GGA-PBE gives rhombohedral BiFeO3 (R3c, No. 161) (remark: not the ground state) a unit cell volume (hexagonal axes) of 371.0 Å³ and a number of atoms in the cell of 30. r2SCAN0 gives EuIr2Si2 (I4/mmm) a volume of the unit cell of 172.4 Å³ and a number of atoms in the cell of 10. LDA gives cubic GdRu2 (Fd-3m, No. 227) a conventional cell volume of 407.6 Å³ and a number of formula units Z of 8. GGA-PBEsol gives cubic TiMnCoSn (F-43m, No. 216) a unit cell volume (16 atoms) of 215.1 Å³.